r2SCAN + spin-orbit coupling predicts that electrons in Ba3In2P4 [C2/c] has a thermopower at 600 K for a doping level of 1e+18 cm⁻³ of -690 μV/K, a thermopower at 600 K for a doping level of 1e+19 cm⁻³ of -492 μV/K, a thermopower at 600 K for a doping level of 1e+20 cm⁻³ of -298 μV/K and a thermopower at 600 K for a doping level of 1e+21 cm⁻³ of -121 μV/K.
r2SCAN + spin-orbit coupling gives electrons as charge carriers in C-type Dy2O3 a thermopower at 600 K for a doping level of 1e+18 cm⁻³ of -494 μV/K, a thermopower at 600 K for a doping level of 1e+19 cm⁻³ of -298 μV/K and a thermopower at 600 K for a doping level of 1e+20 cm⁻³ of -125 μV/K.
r2SCAN + spin-orbit coupling predicts that electrons as charge carriers in BaIn2P2 [P2_1/m, #11] (remark: The undoped crystal's own electrons and holes change the coefficient by 10 μV/K or more up to 10¹⁸ per cm³ at 900 K, and the second set's often at heavier doping and lower temperature too. Those values hang on the gap, and on giving electrons and holes the same relaxation time. r2SCAN usually makes a gap too narrow. HSE06 gives these bands a gap of 0.96 eV) has a thermopower at 600 K for a doping level of 1e+18 cm⁻³ of -488 μV/K, a thermopower at 600 K for a doping level of 1e+19 cm⁻³ of -294 μV/K and a thermopower at 600 K for a doping level of 1e+20 cm⁻³ of -124 μV/K.
r2SCAN + spin-orbit coupling gives electrons as charge carriers in CuAlTe2 [Pm, #6] (remark: The undoped crystal's own electrons and holes change the coefficient by 10 μV/K or more up to 10¹⁸ per cm³ at 900 K, and the second set's often at heavier doping and lower temperature too. Those values hang on the gap, and on giving electrons and holes the same relaxation time. r2SCAN usually makes a gap too narrow. HSE06 gives these bands a gap of 1.30 eV) a thermopower at 600 K for a doping level of 1e+18 cm⁻³ of -568 μV/K, a thermopower at 600 K for a doping level of 1e+19 cm⁻³ of -372 μV/K, a thermopower at 600 K for a doping level of 1e+20 cm⁻³ of -189 μV/K and a thermopower at 600 K for a doping level of 1e+21 cm⁻³ of -74 μV/K.
r2SCAN + spin-orbit coupling gives electrons as charge carriers in W3MoTe8 [P-6m2, #187] (remark: The undoped crystal's own electrons and holes change the coefficient by 10 μV/K or more up to 10¹⁸ per cm³ at 600 K and up to 10¹⁹ at 900 K, and the second set's often at heavier doping and lower temperature too. Those values hang on the gap, and on giving electrons and holes the same relaxation time. r2SCAN usually makes a gap too narrow) a thermopower at 600 K for a doping level of 1e+18 cm⁻³ of -643 μV/K, a thermopower at 600 K for a doping level of 1e+19 cm⁻³ of -472 μV/K, a thermopower at 600 K for a doping level of 1e+20 cm⁻³ of -280 μV/K and a thermopower at 600 K for a doping level of 1e+21 cm⁻³ of -118 μV/K.
HSE06 + spin-orbit coupling predicts that holes in In3SiF7 [Cm] has a thermopower at 600 K for a doping level of 1e+18 cm⁻³ of 698 μV/K, a thermopower at 600 K for a doping level of 1e+19 cm⁻³ of 500 μV/K, a thermopower at 600 K for a doping level of 1e+20 cm⁻³ of 302 μV/K and a thermopower at 600 K for a doping level of 1e+21 cm⁻³ of 108 μV/K.
r2SCAN + spin-orbit coupling gives valence-band holes in perovskite LaRhO3 (remark: The undoped crystal's own electrons and holes change the coefficient by 10 μV/K or more up to 10¹⁸ per cm³ at 600 K and up to 10¹⁹ at 900 K, and the second set's often at heavier doping and lower temperature too. Those values, of which some even have their sign reversed, hang on the gap, and on giving electrons and holes the same relaxation time. r2SCAN usually makes a gap too narrow. HSE06 gives these bands a gap of 2.12 eV) a thermopower at 600 K for a doping level of 1e+18 cm⁻³ of 656 μV/K, a thermopower at 600 K for a doping level of 1e+19 cm⁻³ of 529 μV/K, a thermopower at 600 K for a doping level of 1e+20 cm⁻³ of 336 μV/K and a thermopower at 600 K for a doping level of 1e+21 cm⁻³ of 166 μV/K.
r2SCAN + spin-orbit coupling predicts that electrons as charge carriers in AgScSeS [R3m, #160] (remark: The undoped crystal's own electrons and holes change the coefficient by 10 μV/K or more up to 10¹⁸ per cm³ at 900 K, and the second set's often at heavier doping and lower temperature too. Those values hang on the gap, and on giving electrons and holes the same relaxation time. r2SCAN usually makes a gap too narrow. HSE06 gives these bands a gap of 1.82 eV) has a thermopower at 600 K for a doping level of 1e+18 cm⁻³ of -700 μV/K, a thermopower at 600 K for a doping level of 1e+19 cm⁻³ of -502 μV/K, a thermopower at 600 K for a doping level of 1e+20 cm⁻³ of -306 μV/K and a thermopower at 600 K for a doping level of 1e+21 cm⁻³ of -127 μV/K.